With RPBE, we obtain for Pd6Ge2Te (10-12) (P-62c, hexagonal) a DFT-RPBE adsorption energy E_ads of H of -0.12 eV.